First-principles data

When orthorhombic GeS$_{2}$ (Ibam, #72) is calculated with r²SCAN+D3(BJ), the cell volume V (12 atoms) is 310.0 Å³.
When orthorhombic Mo$_{2}$NH (Imma, #74) is calculated with r2SCAN, the cell volume V is 150.9 Å³ and the number of formula units Z is 4.
We ran SevenNet-l3i5 (machine-learned potential) on trigonal ZnCa$_{2}$O$_{3}$ (P$\bar{3}$m1, #164) and found that its cell volume V is 76.18 Å³ and its number of atoms in the cell is 6.
When tetragonal PtFe$_{2}$Ta (P4/mmm, #123) is calculated with PET-OMat-S (machine-learned potential), the cell volume V is 54.53 Å³ and the number of atoms in the cell is 4.
We ran BLYP on orthorhombic MnLiO$_{4}$ (Cmcm, #63) and found that its cell volume V (24 atoms) is 321.7 Å³.
We ran r2SCAN on Ge5Si (P-62m) and found that its cell volume V is 267.4 Å³ and its number of atoms in the cell is 12.
When tetragonal Pd$_{6}$NbSb (P4/mmm, #123) is calculated with r2SCAN, the cell volume V (8 atoms) is 126.3 Å³.
We ran r²SCAN+rVV10 on hexagonal ZnCsCl$_{3}$ (P6$_{3}$/mmc, #194) and found that its cell volume V (10 atoms) is 265.8 Å³ and its volume per atom is 26.58 Å³.